Computed values

Task: estimate the r²SCAN result for Hf₃Zr₃TaN₈ (space group No. 166).
Answer: occupation n_5d per Hf atom 2.2, barycentre of the filled part of the Hf 5d band referenced to the Fermi energy -4.85 eV, occupation n_4d per Zr atom 2.4, barycentre of the filled part of the Zr 4d band referenced to the Fermi energy -4.24 eV, occupation n_5d per Ta atom 2.8 and barycentre of the filled part of the Ta 5d band referenced to the Fermi energy -5.41 eV

Task: estimate the r²SCAN result for GdSn₂ (space group No. 63).
Answer: occupation n_5d per Gd atom 2.3, barycentre of the filled part of the Gd 5d band referenced to the Fermi energy -2.05 eV, occupation n_4f per Gd atom 7.0, barycentre of the filled part of the Gd 4f band referenced to the Fermi energy -5.38 eV, occupation n_5s per Sn atom 1.4 and barycentre of the filled part of the Sn 5s band referenced to the Fermi energy -7.06 eV

Q: What does r²SCAN give for YbPdZn (space group No. 62)?
A: The occupation n_5d per Yb atom is 2.0, the barycentre of the filled part of the Yb 5d band referenced to the Fermi energy is -2.87 eV, the occupation n_4f per Yb atom is 13.7, the barycentre of the filled part of the Yb 4f band referenced to the Fermi energy is -0.33 eV, the occupation n_4d per Pd atom is 9.4 and the barycentre of the filled part of the Pd 4d band referenced to the Fermi energy is -3.35 eV.

Task: estimate the r²SCAN result for Ag5ZnGa (space group P4/mmm).
Answer: occupation n_4d per Ag atom 9.8, barycentre of the filled part of the Ag 4d band referenced to the Fermi energy -5.02 eV, occupation n_3d per Zn atom 10, barycentre of the filled part of the Zn 3d band referenced to the Fermi energy -7.76 eV, occupation n_4s per Ga atom 1.5 and barycentre of the filled part of the Ga 4s band referenced to the Fermi energy -6.27 eV

Task: estimate the r²SCAN result for BaLaAu₁₀ (space group No. 47).
Answer: occupation n_5d per Au atom 9.7 and barycentre of the filled part of the Au 5d band referenced to the Fermi energy -4.66 eV

Q: What does r²SCAN give for Pt5AgAs (space group P4/mmm)?
A: The occupation n_4p per As atom is 3.4 and the barycentre of the filled part of the As 4p band referenced to the Fermi energy is -5.73 eV.

Q: What does r²SCAN give for YAgZn₁₇ (space group No. 160)?
A: The occupation n_4d per Y atom is 3.2, the barycentre of the filled part of the Y 4d band referenced to the Fermi energy is -2.09 eV, the occupation n_4d per Ag atom is 9.9, the barycentre of the filled part of the Ag 4d band referenced to the Fermi energy is -5.01 eV, the occupation n_3d per Zn atom is 10 and the barycentre of the filled part of the Zn 3d band referenced to the Fermi energy is -7.83 eV.

Task: estimate the r2SCAN+rVV10 result for C8H20N6NiS2 (space group P-1).
Answer: occupation n_3d per Ni atom 8.7, Ni 3d-band center vs. VBM (occupied states) -1.21 eV, occupation n_2p per C atom 2.8, C 2p-band center vs. VBM (occupied states) -6.23 eV, occupation n_2p per N atom 3.4 and N 2p-band center vs. VBM (occupied states) -5.39 eV